Computed values

Ta3CN2 (Amm2) by PBEsol → unit cell volume (12 atoms) 130.2 Å³, volume per atom 10.85 Å³
BiSnGeO5 (P1) by r2SCAN+rVV10 → unit-cell volume (Z = 8) 803.2 Å³